Simulation summary

BaZn₂Ni in R3m was studied in DFT (r2SCAN), where its mass per unit volume equals 6.031 g cm⁻³, its average nearest-neighbour interatomic distance equals 2.639 Å, its lattice parameter along the a axis equals 4.299 Å and its average of the 6 shortest interatomic distances from the Zn site equals 2.522 Å. Within DFT (r2SCAN), MnIr5Ga4 in P4/mmm is found to have a G of 91.5 GPa, an elastic modulus (E) of 243 GPa, a Poisson coefficient of 0.33, a mass per unit volume of 15.5 g cm⁻³, a bulk modulus of 239 GPa and a universal elastic anisotropy index of 0.02. SiC in Imm2 (at 15 GPa) was studied in MEAM (force field), where its lowest zone-centre optic mode frequency (negative when imaginary) equals -530.9 cm⁻¹. Within r2SCAN+rVV10, K₂GeTe₅ in I4/mcm is found to have a bulk elastic modulus of 21 GPa.